{"formula": "CsRbSeO₃", "sg": "No. 164", "xc": "r2SCAN meta-GGA", "calculated density [g/cm³]": 4.21, "energy relative to competing phases [meV atom⁻¹]": -7, "atomization energy per atom [eV/atom]": 3.68}
{"formula": "MnB₂O₄", "sg": "No. 5", "xc": "r²SCAN+U", "maximum local magnetic moment [μB]": 4.19, "magnetization [T]": 0.00, "FM stabilisation energy against the most favourable competing order [meV per magnetic atom]": -15.7}
{"formula": "ordered Mg₀.₅Hg₀.₅CO₃", "sg": "No. 148", "xc": "r2SCAN meta-GGA", "calculated density [g/cm³]": 5.38, "energy relative to competing phases [meV atom⁻¹]": -10, "atomization energy per atom [eV/atom]": 5.07}
{"formula": "TaW", "sg": "Pm-3m", "xc": "DFT (PBEsol)", "calculated density [g/cm³]": 18.32, "nearest-neighbor distance averaged over all atoms [Å]": 2.780, "avg. distance from W to its 8 NNs [Å]": 2.780, "avg. distance from Ta to its 8 NNs [Å]": 2.780}
{"formula": "Mn₃Ge₂Sb", "sg": "No. 63", "case": "double counting: fixed, kelvin: 600", "xc": "PBEsol+DMFT at 600 K with a fixed double counting", "proportion of states on the magnetic ions at the poorer edge of the DMFT band gap, defined as 0 if the gap is absent or set by a broad band [%]": 0.0}
{"formula": "SrIn4", "sg": "I4/mmm", "xc": "r2SCAN meta-GGA", "cell volume per atom [Å³/atom]": 29.2}
{"formula": "ordered Rb₀.₅Li₀.₅AlSe₂", "sg": "No. 9", "xc": "HSEsol", "calculated lowest direct bandgap [eV]": 3.83, "calculated density [g/cm³]": 3.59}
{"formula": "ZnO", "case": "+1.5% uniaxial strain along [0001]", "xc": "MACE-MPA-0 (machine-learned potential)", "lowest q = 0 optical phonon frequency ν_opt (minus sign if imaginary) [cm-1]": 92.86}